Cs4IrO4 (010) [C2/m], 13.3-Å-thick slab by HSE06 → surface electron affinity 1.9 eV